Computed values

Compound	Space group	Method	Specific surface energy [J/m^2]
Li₇GaNb₂O₁₀(011̄) surface	P1̄	r²SCAN	0.81